{"formula": "CsKI2O6", "sg": "Pm", "case": "(001) plane strained biaxially by -0.75%", "xc": "DFT (r2SCAN)", "electron effective mass m* [mₑ]": 0.53}
{"formula": "Ga5N3O3", "sg": "Pmm2", "xc": "DFT (LDA)", "electron effective mass m* [mₑ]": 0.23}
{"formula": "LiMgWF6", "sg": "P-31c", "xc": "r2SCAN+U", "electron effective mass m* [mₑ]": 0.63}
{"formula": "RaPb3F8", "sg": "I4/mmm", "xc": "DFT (r2SCAN)", "electron effective mass m* [mₑ]": 1.60}
{"formula": "CsCdAs3O6", "sg": "R3", "xc": "DFT (PBEsol)", "electron effective mass m* [mₑ]": 0.89}
{"formula": "YInP2O8", "sg": "I-4m2", "xc": "TASK", "electron effective mass m* [mₑ]": 0.61}
{"formula": "GaAl2P2N", "sg": "Imm2", "xc": "mBEEF", "electron effective mass m* [mₑ]": 0.26}
{"formula": "GaIrSe3", "sg": "P21/m", "xc": "r2SCAN+rVV10", "electron effective mass m* [mₑ]": 1.10}
{"formula": "Ag3TaSSe3", "sg": "R3m", "case": "+2% biaxial strain in the (11-20) plane, other dimensions held", "xc": "hybrid DFT (HSE06)", "electron effective mass m* [mₑ]": 0.50}
{"formula": "CoHPO3·H2O", "sg": "Pca2_1", "xc": "r2SCAN+U+rVV10", "electron effective mass m* [mₑ]": 18.00}
{"formula": "SeS", "sg": "P1", "xc": "r2SCAN+rVV10", "electron effective mass m* [mₑ]": 0.71}
{"formula": "Sr2OCl2", "sg": "Ibam", "xc": "r2SCAN, without spin-orbit coupling, over all directions", "electron effective mass m* [mₑ]": 0.44}
{"formula": "LiBSe2", "sg": "I-42d", "xc": "DFT (PBEsol)", "electron effective mass m* [mₑ]": 0.40}
{"formula": "BaSrTi2O6", "sg": "Pmm2", "case": "SL with (m, n) = (1, 1)", "xc": "DFT (r2SCAN)", "electron effective mass m* [mₑ]": 0.70}
{"formula": "SrB2S4", "sg": "I4/m", "xc": "DFT (r2SCAN)", "electron effective mass m* [mₑ]": 0.50}
{"formula": "FeCm3O6", "sg": "Cmc2_1", "xc": "r2SCAN+U", "electron effective mass m* [mₑ]": 30.00}